First-principles data

Ca2Bi3 (space group Immm, #71) | HSE | theoretical band gap E_g: 0.0 eV
Sr2CmOsO6 (space group P2_1/c, #14) | r²SCAN | energy above the convex hull: 0.0 meV atom⁻¹ | E_coh: 5.89 eV atom⁻¹ | density ρ: 8.24 g/cm³ | total magnetization: 4 μB per formula unit | ΔH_f (incl. SOC): -2.637 eV atom⁻¹
Co6PdPt3Ni4 (space group P1) | PET-OMat-S (machine-learned potential) | minimum optical phonon frequency ω_min at the Γ point (imaginary modes negative): 80.50 cm-1
VMn2Co (space group Fm-3m, #225), (110) surface plane, thickness t = 4.0 Å | PBEsol+DMFT | long-time d-shell moment in the paramagnet (maximum over sites): 3.191 μ_B | largest instantaneous d-shell magnetic moment: 3.447 μ_B
LaPdO3 (space group Pnma, #62) | r²SCAN | second-order elastic constant C11: 194 GPa | second-order elastic constant C12: 155 GPa | second-order elastic constant C13: 151 GPa | second-order elastic constant C22: 229 GPa | second-order elastic constant C23: 157 GPa | second-order elastic constant C33: 223 GPa
Ca4TeSeF4 (space group Cmmm, #65) | optPBE-vdW | volume: 19 Å^3/atom
Cu5Zn2Ge (space group I4/mmm) | r²SCAN | partial DOS of Cu 3d states at E_F per eV and Cu atom: 0.083 | partial DOS of Zn 3d states at E_F per eV and Zn atom: 0.006 | partial DOS of Ge 4s states at E_F per eV and Ge atom: 0.060 | partial DOS of Ge 4p states at E_F per eV and Ge atom: 0.48
Ta3W2Mo3 (space group Immm, #71), uniaxial ε_[010] = +2.4%, ε_⊥ = 0 | r²SCAN | average nearest-neighbour interatomic distance: 2.740 Å | min. W–1NN distance: 2.695 Å | maximum first-shell bond length around tungsten: 3.239 Å